Calculations on HgCd7Te8 [F-43m] with hybrid DFT (HSE06) yield a computed energy band gap of 1.28 eV. Calculations on Ru4Hf3Ge [Pmmm] with DFT (r2SCAN) yield a total DOS at the Fermi energy calculated with SOC of 0.08 per eV per atom. With DFT (r2SCAN), we obtain for ZrIr [P21/m] a 4d orbital population per Zr atom (occupied states) of 3.0, a band center ε_4d − EF of occupied Zr states of -2.80 eV, a 5d orbital population per Ir atom (occupied states) of 8.0 and a band center ε_5d − EF of occupied Ir states of -3.01 eV. With DFT (r2SCAN), we obtain for Ni4ZrHf2Sb4 [I-42m] an ε∞ of 17.6, an ionic dielectric constant ε_ion of 3.70, a refractive index (RI) of 4.19, an optical anisotropy Δn of 0.056, a sub-bandgap reflectance of 0.378 and an electronic part of the polarisability (αel) of 44.2 Å³ per formula unit. Calculations on amorphous zirconium lanthanum oxide (La/(Zr+La) = 0.07) with r2SCAN+rVV10 (remark: a learned potential made the glass; this method failed its lab check; its conductivities tend to be low) yield a κAF at 600 K of 1.18 W/(m·K). Calculations on ZrMgO3 [R-3] (temp. 300 K) with DFT (r2SCAN) yield a frequency at which the normalised accumulated lattice thermal conductivity reaches 50% of 73 cm-1 and a frequency at which the normalised accumulated lattice thermal conductivity reaches 90% of 242 cm-1. With r2SCAN+rVV10, we obtain for C6H12ClNO2 [P21] a formation energy per atom of -0.43 eV/atom. With DFT (r2SCAN), we obtain for NiMgLi3O2F3 [P4/nmm] a formation energy per atom of -2.71 eV/atom. Calculations on Ba3GeAs4 [Pnma] with hybrid DFT (HSE06) yield a computed minimum direct band gap of 1.20 eV and a computed Eg^SOC of 1.15 eV. With DFT (r2SCAN), we obtain for ordered Sr1.5Ca1.5Pd2 [Amm2] a σ_abs/V for a small spherical nanoparticle in water at λ = 400–700 nm of 31 μm²/μm³ and a σ_abs/V for a small spherical nanoparticle in water at λ = 700–1350 nm of 5.9 μm²/μm³. With hybrid DFT (HSE06), we obtain for Ti3V2WP6O24 [R3] a computed energy band gap of 1.08 eV. Calculations on TaNbV10 [C2/m] with hybrid DFT (HSE06) yield a computed energy band gap of 0.00 eV. Calculations on a V_{Sn} center in SnAg2TeS2 [Imm2] (in the growth limit that most favours this defect) with r2SCAN+rVV10 with HSE06 band edges yield an E_f(q = +2, EF = E_VBM) of 1.53 eV, an E_f(q = +1, EF = E_VBM) of 1.25 eV, an E_f(q = 0, EF = E_VBM) of 1.22 eV, an E_f(q = -1, EF = E_VBM) of 2.26 eV and an E_f(q = -2, EF = E_VBM) of 3.52 eV. With DFT (r2SCAN), we obtain for KNaTc2O6 [Fm-3m] a computed energy band gap of 0.00 eV. Calculations on ordered In0.5Al0.5Sb [R3m] with DFT (PBEsol) (remark: without LO-TO splitting) yield a highest phonon wavenumber at q = 0 (without LO–TO splitting) of 307 cm-1. Calculations on an O_{As} center in ordered In0.25Al0.75As [P-43m] with r2SCAN with HSE06 band edges yield a (+/-) level relative to the valence band maximum of 1.04 eV and a (+/-) level's depth below the conduction band minimum of 1.14 eV. With r2SCAN+SOC, we obtain for YLa4N5 [I4] a depth of the split-off band below the valence-band maximum of 0.30 eV, a spin-splitting energy ΔE (VB) of 0.00 meV, a spin-splitting coefficient αVB of 0.15 eV Å and a conduction-band spin splitting of 0.00 meV. With r2SCAN+rVV10, we obtain for W3MoTe6Se2 [P-6m2] (remark: without LO-TO splitting) a highest phonon wavenumber at q = 0 (without LO–TO splitting) of 295 cm-1. With r2SCAN+U, we obtain for MoMnSr2O6 [I4/m] a C16 of 13.2 GPa. Calculations on HfTaNbIr [F-43m] with hybrid DFT (HSE06) yield a lowest zone-center optical phonon frequency (negative if imaginary) of 140.8 cm-1. With r2SCAN+rVV10, we obtain for ordered In0.5Al0.5Se [I4/mcm] a Re εr at 633 nm wavelength of 7.4 and an optical dielectric constant (imaginary part, 633 nm) of 2.7. With DFT (r2SCAN), we obtain for CuNiZr [I4mm] a wavelength of the reflectance dip of 470 nm and a minimum reflectance of the dip of 46 %. Calculations on amorphous HfAlOx (Hf:Al = 60:40) with r2SCAN+rVV10 (remark: a learned potential made the glass) yield a minimum thermal conductivity at room temperature (Cahill-Pohl model) of 1.0 W/(m·K), a high-temperature minimum thermal conductivity (Cahill model) of 1.2 W/(m·K), a P-wave velocity VP of 5.37 km/s and a shear wave speed of 2.82 km/s. Calculations on Cd2GaFe3 [P4/mmm] with MACE-MPA-0 (machine-learned potential) (remark: without LO-TO splitting) yield a highest phonon wavenumber at q = 0 (without LO–TO splitting) of 224 cm-1.